Simulation summary

Crystal & Symmetry & Theory & Result \\
\hline
ZnGa6SnAs8 & F-43m & r2SCAN+rVV10 & shear modulus 44 GPa; Young's modulus 109 GPa \\
C$_6$H$_{10}$INO$_2$ & #2 & r2SCAN+rVV10 & shear modulus 6.3 GPa; Young's modulus 16.1 GPa; Poisson ratio 0.28; density 2.16 g/cm³; hydrostatic bulk modulus 11.6 GPa; universal anisotropy index 1.8 \\
CsVP$_2$O$_7$ & #14 & r2SCAN+U & shear modulus 43.5 GPa; Young's modulus 106 GPa; Poisson ratio 0.22; density 3.78 g/cm³; hydrostatic bulk modulus 62.8 GPa; universal anisotropy index 0.42 \\
Th$_7$Ir$_3$ & #186 & r2SCAN meta-GGA & shear modulus 27.6 GPa; Young's modulus 74.1 GPa; Poisson ratio 0.34; density 13.2 g/cm³; hydrostatic bulk modulus 79.2 GPa; universal anisotropy index 0.10 \\
Ta3Nb2Ir & Cmmm & r2SCAN meta-GGA & shear modulus 90.8 GPa; Young's modulus 240 GPa; Poisson ratio 0.32; density 14.8 g/cm³; hydrostatic bulk modulus 225 GPa; universal anisotropy index 0.02 \\
Sc$_3$Cu$_2$Ga$_3$ & #63 & r2SCAN meta-GGA & shear modulus 59.7 GPa; Young's modulus 149 GPa; Poisson ratio 0.25; density 5.66 g/cm³; hydrostatic bulk modulus 98.5 GPa; universal anisotropy index 0.05 \\
Li$_2$ZrTeO$_6$ & #146 & r2SCAN meta-GGA & shear modulus 97.3 GPa; Young's modulus 235 GPa; Poisson ratio 0.21; density 5.10 g/cm³; hydrostatic bulk modulus 133 GPa; universal anisotropy index 0.52 \\
Pt$_7$Ge & #225 & r2SCAN meta-GGA & shear modulus 46 GPa; Young's modulus 130 GPa \\
La$_4$IrPd$_2$ & #12 & r2SCAN meta-GGA & shear modulus 13.1 GPa; Young's modulus 36.5 GPa; Poisson ratio 0.39; density 7.93 g/cm³; hydrostatic bulk modulus 51.3 GPa; universal anisotropy index 1.7 \\
LaPtZnAl2 & P4/nmm & r2SCAN meta-GGA & shear modulus 37.9 GPa; Young's modulus 101 GPa; Poisson ratio 0.33; density 7.57 g/cm³; hydrostatic bulk modulus 97.0 GPa; universal anisotropy index 0.41 \\
Cu$_5$As & #65 & r2SCAN meta-GGA & shear modulus 46 GPa; Young's modulus 124 GPa \\
Zr$_4$CrZn$_3$ & #123 & r2SCAN meta-GGA & shear modulus 47.8 GPa; Young's modulus 125 GPa; Poisson ratio 0.31; density 6.94 g/cm³; hydrostatic bulk modulus 107 GPa; universal anisotropy index 1.2 \\